| crystal | space group | case | functional | result | observed |
|---|---|---|---|---|---|
| monoclinic Ir$_{2}$Ni$_{5}$Fe$_{2}$ | No. 12 | - | r2SCAN | zz component of the Fe electric-field-gradient tensor in its principal axis system 2.03 ×10²¹ V/m² | - |
| CV2 | P-3m1 | - | rVV10 | calculated band gap E$_{g}$ 0.00 eV | VC0.5 (alloy, orthorhombic, Pbcn): band gap 0 eV (a metal, no gap) |
| cubic AlMnLa$_{2}$Se$_{6}$ | No. 225 | - | AM05 | density of states N(E) averaged over approximately E$_{F}$ ± 0.2 eV 0.209 states/eV per atom; degree of spin polarisation around E$_{F}$ 75.76 %; largest single-site spin moment (m$_{max}$) 3.507 μB | - |
| La3NiAl2O9 | P321 | - | r²SCAN+U | La 5d electron count per atom (filled states) 1.1; La 5d-band center vs. E$_{F}$ (occupied states) -3.19 eV; La 4f electron count per atom (filled states) 0.2; La 4f-band center vs. E$_{F}$ (occupied states) -2.26 eV; Ni 3d electron count per atom (filled states) 8.0; Ni 3d-band center vs. E$_{F}$ (occupied states) -3.72 eV | - |
| tetragonal GaFeLa$_{2}$C | No. 123 | - | r²SCAN+rVV10 | calculated band gap E$_{g}$ 0.00 eV | - |
| C24H26N4Ni2O16 | P-1 | - | r²SCAN+rVV10 | Pugh's ratio B/G 2.84; longitudinal acoustic velocity 4.00 km/s; transverse sound velocity 1.96 km/s; average acoustic velocity 2.20 km/s; T$_{D}$ 311 K; theoretical minimum κ$_{L}$ 0.99 W/mK | - |
| monoclinic Nb$_{3}$CuO$_{8}$ | No. 14 | Nb$_\text{i}$ | r²SCAN with HSE06 band edges | charge-state transition level (0/+) referenced to the VBM 1.33 eV; charge-state transition level (0/+) under the CBM 0.44 eV; charge-state transition level (-/0) referenced to the VBM 1.40 eV; charge-state transition level (-/0) under the CBM 0.38 eV | - |
| FeRh3Al2 | P4/mmm | - | r2SCAN | net magnetization 0.64 T; spin polarization at the Fermi level -47 % | - |
| trigonal HgMgS$_{2}$ | No. 156 | positive charge carriers (holes) | HSE06 + spin-orbit coupling | (S²σ/τ)_max at room temperature 12 ×10¹⁰ W/(m K² s); (S²σ/τ)_max at T = 600 K 29 ×10¹⁰ W/(m K² s); (S²σ/τ)_max at T = 900 K 44 ×10¹⁰ W/(m K² s) | - |
| Ru2Si on Si(111), with segregated F | - | - | r2SCAN | interface energy per unit area -0.91 J/m^2 | - |
| orthorhombic LaBa$_{2}$F$_{8}$ | No. 71 | - | r2SCAN | F 2p electron count per atom (filled states) 5.6; F 2p-band center vs. E$_{F}$ (occupied states) -1.40 eV | - |
| hexagonal Ir$_{5}$Ce | No. 191 | - | r2SCAN | free-carrier plasma energy without interband screening 4.62 eV; minimum unscreened ħω_p over polarizations 4.13 eV; lowest plasmon frequency 10.52 eV; −ε′/ε″ (633 nm) 0.67; solar absorptance at zero transmittance 28 %; daylight transmittance of a 10 nm film 17 % | - |
| Mg6MnFeO8 | P4/mmm | - | r²SCAN+U | nearest-neighbour Fe–O distance 2.07 angstrom; nearest-neighbour Mg–O distance 2.10 angstrom; nearest-neighbour Mn–O distance 2.14 angstrom | - |
| MgV2O2F6 | C2 | neutral F interstitial, 33-atom cell | r2SCAN | net spin magnetic moment per cell 5 μB; largest single-site spin moment (m$_{max}$) 0.800 μB | - |
| orthorhombic Co$_{5}$MnTi$_{6}$ | No. 71 | - | r2SCAN | zz component of the Mn electric-field-gradient tensor in its principal axis system -0.22 ×10²¹ V/m²; manganese electric field gradient (EFG) asymmetry parameter 0.07; magnitude of C$_{Q}$(Mn) 1.75 MHz; position of the highest-frequency peak in the manganese NQR spectrum 0.524 MHz | - |
| trigonal In$_{2}$Zr$_{3}$HfC$_{2}$ | No. 156 | - | r2SCAN | N(E$_{F}$) 0.25 per eV per atom | - |